bcc sodium; r²SCANh; unit-cell volume 75.34 Å³; number of atoms in the cell 2; volume per atom 37.67 Å³
indium bismuthide (P6_3/mmc); PET-OMat-S (machine-learned potential); unit cell volume (4 atoms) 128.1 Å³